Calculated properties

Formula  Symmetry  Theory  Total magnetic moment per formula unit [μB]
SnCd₂GeN₄  Pc  r2SCAN+rVV10  0.00
ThSrP₂  I4₁/amd  r2SCAN+rVV10  0.00
Rh₃MnSc₂  P3̄m1  hybrid DFT (HSE06)  4.57
Ba₂Te₃Se₃  Cm  DFT (r2SCAN)  0.00